Calculated properties

Q: What does r²SCAN+rVV10 with dielectric-dependent hybrid r²SCAN band edges give for tetragonal ZnSnAs2(101) on a tetragonal CdSnP2(101) substrate, lattice match 3 (remark: not checked against measurements)?
A: The valence offset (film less substrate) is 0.45 eV and the conduction offset (film less substrate) is -0.21 eV.

Q: What does r²SCAN+rVV10 with dielectric-dependent hybrid r²SCAN band edges give for tetragonal InGaSb2(100) [zincblende (110)] on a tetragonal CdZnTe2(100) [zincblende (110)] substrate (remark: not checked against measurements)?
A: The valence offset (film less substrate) is 0.93 eV and the conduction offset (film less substrate) is -0.82 eV.

Q: What does r²SCAN+rVV10 with HSE06 band edges give for α-Li2O(111) on a palmierite-type Ba3V2O8(0001) substrate?
A: The valence offset (film less substrate) is 1.72 eV and the conduction offset (film less substrate) is 3.04 eV.

Q: What does r²SCAN+rVV10 with HSE06 band edges give for F-43m GaAs(110) on Fm-3m BaSe(100)?
A: The valence offset (film less substrate) is 0.770 eV and the conduction offset (film less substrate) is -0.591 eV.

Q: What does r²SCAN+rVV10 with HSE06 band edges give for ilmenite-type CaSnO3(0001) on a trigonal SnS2(0001) substrate?
A: The valence offset (film less substrate) is 0.931 eV and the conduction offset (film less substrate) is 3.45 eV.

Q: What does r²SCAN+rVV10 with HSE06 band edges give for orthorhombic GeSe(100) on a tetragonal HgCdTe2(100) [zincblende (110)] substrate?
A: The valence offset (film less substrate) is 0.278 eV and the conduction offset (film less substrate) is 1.18 eV.

Q: What does r²SCAN+rVV10 with HSE06 band edges give for cubic Mg2Sn(110) on a cubic Si(100) substrate, lattice match 4?
A: The valence offset (film less substrate) is 0.566 eV and the conduction offset (film less substrate) is -0.509 eV.

Q: What does r²SCAN+rVV10 with HSE06 band edges give for hexagonal SrP(10-10) on a monoclinic ZrO2(111) substrate?
A: The valence offset (film less substrate) is 3.05 eV and the conduction offset (film less substrate) is -1.02 eV.

Q: What does r²SCAN+rVV10 with HSE06 band edges give for cubic CeO2(110) on a monoclinic Cu2SnS3(010) substrate?
A: The valence offset (film less substrate) is -2.25 eV and the conduction offset (film less substrate) is 0.62 eV.

Task: estimate the r²SCAN+rVV10 with dielectric-dependent hybrid r²SCAN band edges result for tetragonal InGaP2(001) [zincblende (100)] on a cubic ZnSe(100) substrate, lattice match 2 (remark: not checked against measurements).
Answer: valence offset (film less substrate) 0.32 eV and conduction offset (film less substrate) -0.53 eV

Task: estimate the r²SCAN+rVV10 with HSE06 band edges result for tetragonal BaZrN2(001) on a trigonal TiS2(0001) substrate.
Answer: valence offset (film less substrate) -0.178 eV and conduction offset (film less substrate) 1.19 eV

Q: What does r²SCAN+rVV10 with HSE06 band edges give for Fm-3m NiO(100) on F-43m CdS(100)?
A: The valence offset (film less substrate) is 0.120 eV and the conduction offset (film less substrate) is 2.64 eV.

Q: What does r²SCAN+rVV10 with HSE06 band edges give for tetragonal Bi2O2Te(112) on an orthorhombic Ba2PdF6(111) substrate?
A: The valence offset (film less substrate) is 2.71 eV.

Task: estimate the r²SCAN+rVV10 with HSE06 band edges result for R-3 MnTiO3(01-12) on F-43m AlP(110).
Answer: valence offset (film less substrate) -1.07 eV and conduction offset (film less substrate) 0.02 eV

Task: estimate the r²SCAN+rVV10 with dielectric-dependent hybrid r²SCAN band edges result for tetragonal CdSiAs2(101) on a tetragonal MgSiAs2(101) substrate, lattice match 2 (remark: not checked against measurements).
Answer: valence offset (film less substrate) 0.46 eV and conduction offset (film less substrate) 0.03 eV

Q: What does r²SCAN+rVV10 with HSE06 band edges give for monoclinic Ga2O3(100) on a tetragonal ThOTe(001) substrate?
A: The valence offset (film less substrate) is -2.49 eV and the conduction offset (film less substrate) is 1.14 eV.